crystal, symmetry, method, result
Np3RbCs2O12, R-3m, r2SCAN shifted to the HSE06 gap+SOC, "calculated absorption onset relative to the band gap 0.24 eV; photon energy at which the direct absorption coefficient reaches 10 μm⁻¹ 3.13 eV; linear absorption coefficient (direct transitions, 589 nm) 0.00 per μm; ideal solar cell efficiency for a 0.5 μm thick absorber with direct absorption only 10.4 %"
IrAcK2O6, C2/m, HSE06, calculated direct band gap 0.97 eV